Compound; Space group; Case; Functional; Remark; Result
AlN; -; interstitial aluminum; r²SCAN with HSE06 band edges; -; "(3+/2+) CTL above the VBM 3.74 eV; (3+/2+) CTL below the CBM 1.86 eV; (2+/+) CTL above the VBM 3.74 eV; (2+/+) CTL below the CBM 1.85 eV; (+/0) CTL above the VBM 5.06 eV; (+/0) CTL below the CBM 0.54 eV"
CsTmS2; R-3m; S vacancy; DD-RSH-CAM; "further charges may be stable; 4f levels left out"; "(2+/+) CTL above the VBM 2.45 eV; (2+/+) CTL below the CBM 1.23 eV; (+/0) CTL above the VBM 3.37 eV; (+/0) CTL below the CBM 0.31 eV"
Ga4TiO8; C2/m, no. 12; chlorine dopant on an oxygen site, 4i site at (0.44, 0, 0.08); HSE06; further charges may be stable; "(+/0) CTL above the VBM 3.63 eV; (+/0) CTL below the CBM 0.64 eV"
GeSiO4; P3121; O vacancy, site 6c at 0.11 0.7 0.28; DD-RSH-CAM; further charges may be stable; "(2+/0) CTL above the VBM 4.42 eV; (2+/0) CTL below the CBM 4.92 eV"
BaGe2As2; P42mc; interstitial H; DD-RSH-CAM; -; "(+/−) CTL above the VBM 0.51 eV; (+/−) CTL below the CBM 0.13 eV"
ferroelectric SrBi2Ta2O9; -; vacancy on the tantalum sublattice; HSE06; -; "(+/0) CTL above the VBM 0.54 eV; (+/0) CTL below the CBM 3.23 eV; (0/−) CTL above the VBM 1.36 eV; (0/−) CTL below the CBM 2.41 eV; (−/2−) CTL above the VBM 1.55 eV; (−/2−) CTL below the CBM 2.22 eV"
Ruddlesden-Popper Sr2HfO4; I4/mmm; N on O's site, site 4c at 0 0.5 0; r²SCAN with HSE06 band edges; "further charges may be stable; The perfect crystal gains by a distortion that a defect or a carrier set off in another calculation, so it is probably unstable at 0 K, and these numbers are for the undistorted form"; "(0/−) CTL above the VBM 1.98 eV; (0/−) CTL below the CBM 3.29 eV"
Hg(NO3)(OH); P2_1/c, no. 14; lithium dopant on a mercury site; r²SCAN+rVV10 with HSE06 band edges; -; "(0/−) CTL above the VBM 1.45 eV; (0/−) CTL below the CBM 2.34 eV"